1. Li<sub>2</sub>PdPb<sub>2</sub> (Fddd): r²SCAN hyperbolic bandwidth 0.00 eV, avg. Im ε<sub>inter</sub> for λ from 800 to 2500 nm 27
2. La5Pt4AuAl15 (I4mm): r²SCAN hyperbolic bandwidth 0.00 eV, avg. Im ε<sub>inter</sub> for λ from 800 to 2500 nm 36
3. Ti<sub>4</sub>PtN<sub>2</sub> (Cmcm): r²SCAN hyperbolic bandwidth 0.00 eV, avg. Im ε<sub>inter</sub> for λ from 800 to 2500 nm 40
4. CaRhIrGa<sub>2</sub> (I-4m2): r²SCAN hyperbolic bandwidth 0.00 eV, avg. Im ε<sub>inter</sub> for λ from 800 to 2500 nm 33
5. Nb<sub>2</sub>Ni<sub>3</sub>Al (P6<sub>3</sub>/mmc): r²SCAN hyperbolic bandwidth 0.00 eV, avg. Im ε<sub>inter</sub> for λ from 800 to 2500 nm 50
6. LaNiPt<sub>2</sub>Al<sub>4</sub> (R-3m): r²SCAN hyperbolic bandwidth 0.00 eV, avg. Im ε<sub>inter</sub> for λ from 800 to 2500 nm 30
7. SrCaMg4Pt2 (Amm2): r²SCAN hyperbolic bandwidth 0.00 eV, avg. Im ε<sub>inter</sub> for λ from 800 to 2500 nm 33
8. La<sub>4</sub>Ga<sub>3</sub> (R-3m): r²SCAN hyperbolic bandwidth 0.00 eV, avg. Im ε<sub>inter</sub> for λ from 800 to 2500 nm 40
9. ScHf<sub>2</sub>Pt<sub>3</sub> (Pmmn): r²SCAN hyperbolic bandwidth 0.00 eV, avg. Im ε<sub>inter</sub> for λ from 800 to 2500 nm 35
10. Y<sub>2</sub>ScAg<sub>6</sub> (C2/m): r²SCAN hyperbolic bandwidth 0.00 eV, avg. Im ε<sub>inter</sub> for λ from 800 to 2500 nm 31
11. MgAg<sub>4</sub>Ga<sub>2</sub> (Fddd): r²SCAN hyperbolic bandwidth 0.00 eV, avg. Im ε<sub>inter</sub> for λ from 800 to 2500 nm 54
12. Co<sub>3</sub>Ru (I4/mmm): r²SCAN hyperbolic bandwidth 0.00 eV, avg. Im ε<sub>inter</sub> for λ from 800 to 2500 nm 43
13. HfTiSi (P-62m): r²SCAN hyperbolic bandwidth 0.00 eV, avg. Im ε<sub>inter</sub> for λ from 800 to 2500 nm 35
14. Y<sub>2</sub>ScZn<sub>2</sub> (Immm): r²SCAN hyperbolic bandwidth 0.00 eV, avg. Im ε<sub>inter</sub> for λ from 800 to 2500 nm 30
15. La<sub>8</sub>RhAg<sub>2</sub> (C2/m): r²SCAN hyperbolic bandwidth 0.00 eV, avg. Im ε<sub>inter</sub> for λ from 800 to 2500 nm 50
16. Sc<sub>6</sub>Ga<sub>5</sub>Al (Immm): r²SCAN hyperbolic bandwidth 0.00 eV, avg. Im ε<sub>inter</sub> for λ from 800 to 2500 nm 27
17. Hf<sub>2</sub>Zr<sub>3</sub>In (Pmc2<sub>1</sub>): r²SCAN hyperbolic bandwidth 0.00 eV, avg. Im ε<sub>inter</sub> for λ from 800 to 2500 nm 46
18. ScGa<sub>5</sub> (Cmmm): r²SCAN hyperbolic bandwidth 0.00 eV, avg. Im ε<sub>inter</sub> for λ from 800 to 2500 nm 78
19. Mg<sub>2</sub>Ga (Pnma): r²SCAN hyperbolic bandwidth 0.00 eV, avg. Im ε<sub>inter</sub> for λ from 800 to 2500 nm 39
20. La5CuGa4 (P4/mmm): r²SCAN hyperbolic bandwidth 0.00 eV, avg. Im ε<sub>inter</sub> for λ from 800 to 2500 nm 40
21. Ba<sub>2</sub>Au<sub>4</sub>Zn<sub>3</sub>Sn (P-4m2): r²SCAN hyperbolic bandwidth 0.00 eV, avg. Im ε<sub>inter</sub> for λ from 800 to 2500 nm 45
22. La<sub>2</sub>IrZn<sub>3</sub>Ga<sub>4</sub> (P-4m2): r²SCAN hyperbolic bandwidth 0.00 eV, avg. Im ε<sub>inter</sub> for λ from 800 to 2500 nm 34
23. Y<sub>3</sub>Pt<sub>2</sub>Zn<sub>9</sub> (Immm): r²SCAN hyperbolic bandwidth 0.00 eV, avg. Im ε<sub>inter</sub> for λ from 800 to 2500 nm 51
24. Mg<sub>5</sub>ZnIn<sub>8</sub> (I-4): r²SCAN hyperbolic bandwidth 0.00 eV, avg. Im ε<sub>inter</sub> for λ from 800 to 2500 nm 89